First-principles data

Task: estimate the MACE-MPA-0 (machine-learned potential) result for ZrSiS (P4/nmm).
Answer: volume of the conventional unit cell (Z = 2) 100.9 Å³

Q: What does hybrid DFT (HSE06) give for double perovskite Ba₂YSbO₆?
A: The unit-cell volume (40 atoms) is 595.6 Å³.

Q: What does r2SCAN+D3(BJ) give for Ti₂CS₂ (I4/mmm)?
A: The conventional cell volume (10 atoms) is 174.6 Å³ and the volume per atom is 17.46 Å³.

Q: What does PET-OMat-S (machine-learned potential) give for SnSi₂ (C2/m)?
A: The cell volume is 298.6 Å³ and the number of formula units Z is 4.